{"formula": "amorphous Ge30As6Te64", "xc": "r2SCAN+rVV10", "remark": "a learned potential made the glass; this method failed its lab check; its conductivities tend to be low", "Allen-Feldman thermal conductivity (100 K) [W/(m K)]": 0.127, "Allen-Feldman thermal conductivity (150 K) [W/(m K)]": 0.131, "Allen-Feldman thermal conductivity (200 K) [W/(m K)]": 0.133, "Allen-Feldman thermal conductivity (250 K) [W/(m K)]": 0.134, "Allen-Feldman thermal conductivity (400 K) [W/(m K)]": 0.135, "Allen-Feldman thermal conductivity (500 K) [W/(m K)]": 0.135}